First-principles data

When AlSc₂LaN₄ (R3m) is calculated with PBEsol, the DOS within ~0.2 eV of E_F is 0.057 states/eV per atom, the arithmetic mean of the Voigt and Reuss shear moduli is 96.59 GPa, the VRH-averaged elastic modulus E is 246.4 GPa, the stiffness matrix element C11 is 293.1 GPa, the stiffness matrix element C12 is 125.7 GPa and the stiffness matrix element C13 is 102.6 GPa.
When Ti3AlC (Pm-3m) is calculated with r2SCAN+DMFT at 600 K with a fixed double counting, paramagnetic, the calculated paramagnetic-phase band gap from dynamical mean-field theory is 0.0 eV, the effective mass enhancement from dynamical mean-field theory is 1.18, the largest DMFT instantaneous local moment m_inst along the spin quantisation axis is 1.58 Bohr magnetons and the largest dynamically screened local magnetic moment along a single axis in the paramagnetic phase (DMFT) is 0.09 Bohr magnetons.
When RhYF₆ (R3̄) is calculated with r²SCAN, the upper limit of the phonon spectrum is 631 cm⁻¹, the ω_LO,max at Γ is 631 cm⁻¹, the average phonon frequency is 284 cm⁻¹, the Debye characteristic temperature from the first moment of the phonon spectrum is 544 K, the largest phonon band gap is 147 cm⁻¹ and the zero-point energy is 52.8 meV atom⁻¹.
When Ba3ZnSb2O9 (P-3m1) (at 300 K) is calculated with r²SCAN, the a-axis lattice thermal conductivity is 4.1 W m⁻¹ K⁻¹, the b-direction phonon thermal conductivity k_ph is 4.1 W m⁻¹ K⁻¹ and the κ_L along c is 3.5 W m⁻¹ K⁻¹.
We ran PET-OMat-S (machine-learned potential) on Al₈NiCu₃ (Pm3̄m) (on the lattice of NiPt3Al8) and found that its lowest ω_opt(Γ) (< 0 if imaginary) is 132.8 cm⁻¹.
When a neutral In vacancy in Sr5In3 (I4/mcm) (site 8h at 0.39 0.89 0, In-rich) is calculated with r²SCAN, the ΔE_f without atomic relaxation is 1.28 eV.
When electrons in WO2F2 (Cmcm) is calculated with r2SCAN with spin–orbit coupling, the (PF/τ)_max (300 K) is 13 ×10¹⁰ W/(m K² s), the (PF/τ)_max (600 K) is 24 ×10¹⁰ W/(m K² s) and the (PF/τ)_max (900 K) is 35 ×10¹⁰ W/(m K² s).
We ran r²SCAN on W₂NbCN₂ (Amm2) (-3% uniaxial strain along [100], other dimensions held) and found that its DOS within ~0.2 eV of E_F is 0.298 states/eV per atom, its ΔE vs. the undeformed cell is 27.49 meV atom⁻¹ and its longitudinal stress in uniaxial tension (+) or compression (−) is -28.25 GPa.
We ran r²SCAN on Re₄ThP₂ (Cmmm) and found that its imaginary dielectric function ε_2 (interband only) at 3 eV is 34 and its imaginary dielectric function ε_2 (interband only) at 5 eV is 15.
When AgY₅Se₈ (F4̄3m) is calculated with r2SCAN and r2SCAN+rVV10, the frequency of the highest polar LO mode is 252 cm⁻¹.
When Ti₃Sc₄O₁₂ (P1̄) is calculated with r²SCAN, the density is 4.20 g/cm3 and the cohesive energy (E_coh) is 6.98 eV atom⁻¹.
When V₂MoS₆ (R3̄) (+2.4% uniaxial strain along [11-20], other dimensions held) is calculated with rVV10, the lowest ω_opt(Γ) (< 0 if imaginary) is -69.63 cm⁻¹.
When SnAuBa (P6̄m2) is calculated with r²SCAN, the shear modulus of elasticity is 17.3 GPa, the Young's modulus of elasticity is 45.6 GPa, the Poisson's ratio is 0.32, the density is 8.01 g/cm3, the hydrostatic bulk modulus is 33.4 GPa and the universal anisotropy factor A_U is 2.4.
We ran r²SCAN on IrPd2Bi4 (C2/m) and found that its ΔH_f is -0.14 eV atom⁻¹.
When Ir₈Bi₃Sb₅Se₆S₂ (P1) is calculated with Meep, on r2SCAN with the gap of HSE06, the wire-grid polarizer extinction ratio at 365 nm is 64.1 dB and the wire-grid polarizer transmittance at 365 nm is 57 %.
When Cu₄YCa (Imm2) is calculated with r²SCAN, the ΔH_f is -0.16 eV atom⁻¹.
When La₂GeNbN₅ (Cmc2₁) is calculated with r²SCAN, the ΔH_f is -1.15 eV atom⁻¹.
We ran r2SCAN+rVV10 shifted to the HSE06 gap on InRhF6 (C2/m) and found that its refractive index n (λ → ∞) is 1.66, its ion-clamped dielectric constant is 2.74, its index of refraction n for 589 nm light is 1.68, its optical birefringence (λ → ∞) is 0.124, its optical birefringence at 589 nm is 0.136 and its reciprocal dispersive power is 38.
We ran r2SCAN+rVV10 on Y₃Te₂Se (C2/m) and found that its position of the reflectivity dip is 430 nm and its reflectivity at the dip is 14 %.
When Ti₉C₂N₄ (P3̄c1) is calculated with r²SCAN, the CIE L* is 75, the CIE 1976 a* coordinate is 2, the b* coordinate in CIELAB colour space is 5 and the CIELAB chroma is 5.
We ran WC on TiAs (P4/nmm) and found that its V/N is 16.6 Å³ per atom.
We ran r²SCAN on Ca2InNbO6 (P21/c) (at 600 K) and found that its lattice thermal conductivity κ_L of an individual 100 nm crystallite along the a axis is 2.3 W m⁻¹ K⁻¹, its b-axis lattice thermal conductivity of a single 100 nm grain is 2.2 W m⁻¹ K⁻¹ and its phonon thermal conductivity in the c direction inside one 100 nm grain is 2.3 W m⁻¹ K⁻¹.
When Al₃PAs₂ (C2) is calculated with HISS, the calculated band gap is 2.28 eV.
We ran r2SCAN+rVV10 on K2CdZnAs2 (Ibam) and found that its a-axis hole effective mass is 0.38 m₀, its hole mass parallel to the c-axis is 0.40 m₀ and its hole effective mass along [010] is 30 m₀.
We ran r²SCAN on TaCaSr₂O₆ (C2/m) and found that its T_C is 102 K, its mean-field ordering temperature is 159 K, its θ_CW is 156 K and its spin-wave bandwidth is 867 meV.
We ran HSE06 on Zn₂TlF₅ (Cmcm) and found that its calculated band gap is 4.54 eV.
When NdTe (100) on top of Cu₃VS₄ (110) is calculated with r2SCAN+rVV10 with HSE06 band edges (remark: this method failed a lab check: a barrier's change between two metals on one substrate; 4f levels left out), the electron injection barrier is 0.53 eV and the hole injection barrier is 1.47 eV.
When the (0 0 1) surface of SiO₂ (P1̄) (O termination above Si, from the bulk band edges) is calculated with HSE06, the E_vac − E_VBM is 11.55 eV. Experiment gives SiO2 (amorphous) a surface ionisation energy of 9.4 eV.
We ran MACE-MPA-0 (machine-learned potential) on Mg₂Cd₃S₄Se (R3m) and found that its lowest ω_opt(Γ) (< 0 if imaginary) is 25.28 cm⁻¹.
When conduction electrons in ordered Mg₀.₇₅Hg₀.₂₅Se (Pmn2₁) is calculated with r2SCAN with spin–orbit coupling, the (PF/τ)_max (300 K) is 1.9 ×10¹⁰ W/(m K² s), the (PF/τ)_max (600 K) is 5.0 ×10¹⁰ W/(m K² s) and the (PF/τ)_max (900 K) is 8.7 ×10¹⁰ W/(m K² s).
We ran r2SCAN+U on tavorite LiMnPO₄F and found that its energy separation to the next valence band of the same spin is 0.39 eV.
We ran r²SCAN on CdTa(BF4)F6 (P21/c) and found that its electric field gradient (EFG) V_zz at cadmium nuclei is 3.04 ×10²¹ V/m², its quadrupole asymmetry parameter for cadmium is 0.91, its electric field gradient (EFG) V_zz at tantalum nuclei is 9.41 ×10²¹ V/m², its quadrupole asymmetry parameter for tantalum is 0.76, its Ta NQCC (absolute value) is 722 MHz and its highest Ta NQR frequency is 145 MHz.